First-principles data

Task: estimate the MGGAC result for orthorhombic C4H12CdI2N4Se4 (space group Fdd2).
Answer: theoretical band gap 2.6 eV

Task: estimate the DFT-HSE06 result for MnSn2Br6 (space group C2/m).
Answer: sizes of the largest moments within atomic spheres (Mn) 4.54 μB

Q: What does DFT-r2SCAN give for monoclinic La2Ni3Zn2 (space group C2/m)?
A: The nearest neighbours (Ni–Zn) is 2.42 Å and the nearest neighbours (La–Ni) is 2.63 Å.

Q: What does DFT-r2SCAN give for a chalcopyrite ZnSiAs2(110) slab?
A: The surface ionization energy is 5.4 eV.